According to vdW-DF3-opt1, tetragonal Ag2CuNTe4 [P-42_1m] has a volume of the unit cell (16 atoms) of 406.5 Å³ and a volume per atom of 25.41 Å³.
According to r2SCAN meta-GGA, orthorhombic Mn5FeC3 [Pmn2_1] has a volume of the unit cell of 186.5 Å³, a number of formula units Z of 2 and a volume per atom of 10.36 Å³.
At the DFT-LDA level, cubic GeSnO3 [Pm-3m] shows a volume of the unit cell (5 atoms) of 63.37 Å³.
At the r2SCAN meta-GGA level, HgCdF5 [C2/c] shows a volume of the unit cell (Z = 4) of 470.4 Å³ and a volume per atom of 16.80 Å³.
At the DFT (PBE) level, Si3C2Ge [P3m1] shows a volume of the unit cell (6 atoms) of 79.55 Å³ and a volume per atom of 13.26 Å³.
At the PET-MAD-S 1.6 (machine-learned potential) level, tetragonal V2Se8I [I422] shows a volume of the unit cell of 1185 Å³ and a number of formula units Z of 4.
At the DFT (PBE) level, rhombohedral YGa4N5 [R-3m] shows a volume of the unit cell (hexagonal axes, 30 atoms) of 327.2 Å³.
At the r²SCAN+D4 level, trigonal CdSb4Te4 [P-3m1] shows a volume of the unit cell of 282.2 Å³, a number of formula units Z of 1 and a volume per atom of 31.36 Å³.
According to r²SCAN+D3(BJ), rhombohedral YLuSe2F2 [R-3m] has a volume of the unit cell (hexagonal axes, 18 atoms) of 365.5 Å³.
At the DFT (PBE) level, Ti2TaNbRu8Al4 [I4/mmm] shows a volume of the unit cell of 461.9 Å³ and a number of atoms in the cell of 32.
According to MACE-MPA-0 (machine-learned potential), ZrPd3Au2 [Cmmm] has a volume of the unit cell of 203.1 Å³, a number of formula units Z of 2 and a volume per atom of 16.93 Å³.
According to r2SCAN meta-GGA, hexagonal MoRu7 [P-6m2] has a volume of the unit cell (Z = 1) of 109.8 Å³ and a volume per atom of 13.73 Å³.
At the rVV10 level, monoclinic ZnC2N2S2 [C2/m] shows a volume of the unit cell (Z = 2) of 242.1 Å³.
At the r²SCAN+D3(BJ) level, monoclinic Sc3Se2P2 [C2/m] shows a volume of the unit cell of 303.0 Å³, a number of atoms in the cell of 14 and a volume per atom of 21.65 Å³.
According to r2SCAN meta-GGA, orthorhombic Mn3Co2PtNi2 [Fmm2] (remark: doubtful: it relaxed to a cell whose proportions differ from the given one's by over 8%) has a volume of the unit cell (32 atoms) of 402.5 Å³.
At the HSE06 hybrid DFT level, orthorhombic plumbous oxide [Imma] shows a volume of the unit cell (Z = 16) of 723.5 Å³.
At the BEEF-vdW level, half-Heusler DyNiSb shows a volume of the unit cell of 260.0 Å³ and a number of atoms in the cell of 12.
According to GFN1-xTB (tight binding), tetragonal GeSi2 [I-4m2] has a volume of the unit cell (Z = 4) of 272.9 Å³.
At the MACE-MPA-0 (machine-learned potential) level, tetragonal PrYH6 [P4/mmm] shows a volume of the unit cell (Z = 1) of 76.32 Å³ and a volume per atom of 9.540 Å³.
According to DFT-LDA, trigonal KNaBr2 [P-3m1] has a volume of the unit cell of 114.0 Å³ and a number of formula units Z of 1.
At the HSE06+D3(BJ) level, PtCl2Br2 [P2/m] (remark: doubtful) shows a volume of the unit cell (Z = 1) of 118.5 Å³.
At the PET-OMAD-S (machine-learned potential) level, InAl2N3 [Amm2] shows a volume of the unit cell (Z = 4) of 278.3 Å³.
At the DFT (PBEsol) level, trigonal Ga3AlAs4 [P3m1] shows a volume of the unit cell (8 atoms) of 184.0 Å³ and a volume per atom of 23.00 Å³.
According to r2SCAN meta-GGA, orthorhombic yttrium orthoniobate [Cmmm] has a volume of the unit cell (Z = 2) of 159.0 Å³.
According to r²SCAN+rVV10, orthorhombic Tl2Ag2GeTe4 [Ibam] has a volume of the unit cell of 1103 Å³, a number of atoms in the cell of 36 and a volume per atom of 30.64 Å³.
According to r2SCAN meta-GGA, CuAu-I ordered InGaAs2 has a volume of the unit cell of 102.1 Å³ and a number of formula units Z of 1.
According to r²SCAN+rVV10, monoclinic Rb2Cu2CrTe4 [C2/m] has a volume of the unit cell (18 atoms) of 504.2 Å³.
At the PET-OMat-S (machine-learned potential) level, tetragonal CaMnBi2 [I-4m2] shows a volume of the unit cell (16 atoms) of 445.9 Å³.
According to PBE+U, LiNbO3-type NiPbO3 has a volume of the unit cell (hexagonal axes, 30 atoms) of 369.0 Å³.
According to r2SCAN meta-GGA, LuSnF7 [P21/c] has a volume of the unit cell of 506.2 Å³, a number of formula units Z of 4 and a volume per atom of 14.06 Å³.
At the r2SCAN meta-GGA level, Fe5Al6 [I4/mmm] shows a volume of the unit cell (22 atoms) of 270.4 Å³.
According to optB86b-vdW, rhombohedral nickel sulphide [R-3m] has a volume of the unit cell (hexagonal axes) of 188.4 Å³ and a number of atoms in the cell of 12.